| Formula | Symmetry | Theory | Result |
|---|---|---|---|
| Nb$_3$SI$_7$ | P2$_1$/c, no. 14 | r²SCAN+rVV10 | distance between the nearest niobium and sulfur atoms 2.41 angstrom; distance between the nearest niobium and iodine atoms 2.82 angstrom |
| MoAlSi | P3112 | r2SCAN meta-GGA | atomic volume 14 Å^3/atom |